Computed values

formula & space group & method & E_above_hull [meV per atom] & cohesive energy E$_{c}$ [eV atom⁻¹] & electronic density of states at the Fermi level N(E$_{F}$) [per eV per atom] & band value of the electronic specific heat coefficient [mJ/(mol K²)] & D$_{calc}$ [g/cm^3] & formation energy with SOC [eV atom⁻¹] \\
\hline
Ba$_{5}$GaI$_{4}$ & I4/m & r2SCAN+rVV10 & 2 & 3.41 & 0.34 & 8.0 & 4.91 & -1.402 \\